Simulation summary

At the r²SCAN level, Bi6C9GaHf12 in P-31m shows a largest {hkl} Wulff area fraction of 87 %, a Wulff shape flatness of 13.36 and an elongation of the Wulff shape of 1.
At the r²SCAN level, AuBaZn in Immm shows a formation energy per atom of -0.6 eV per atom.